Simulation summary

Crystal; Space group; Case; Theory; Remark; Result
AgCuAl₂Te₄; I-4; -; r2SCAN+rVV10; -; "rms displacement along one axis at 0 K (Ag) 0.050 Å; rms displacement along one axis at 0 K (Cu) 0.054 Å; rms displacement along one axis at 0 K (Al) 0.055 Å; rms displacement along one axis at 0 K (Te) 0.040 Å"
Ca₄Ta₆O₁₉; I23; holes in the valence band; HSE06 with spin–orbit coupling; -; "Seebeck coefficient at 900 K (doping 1e+18 per cm³) 836 μV/K; Seebeck coefficient at 900 K (doping 1e+19 per cm³) 638 μV/K; Seebeck coefficient at 900 K (doping 1e+20 per cm³) 440 μV/K; Seebeck coefficient at 900 K (doping 1e+21 per cm³) 242 μV/K"
MoSeS; P-3m1; Se-on-Mo antisite defect (Se(Mo)); r2SCAN+rVV10 with HSE06 band edges; further charges may be stable; "transition level above valence band (0/-1) 0.65 eV; transition level below conduction band (0/-1) 0.62 eV; transition level above valence band (-1/-2) 1.19 eV; transition level below conduction band (-1/-2) 0.07 eV"
Ra₃AmTa₂O₉; P-3m1; -; r²SCAN; -; net moment 0.47 μB/atom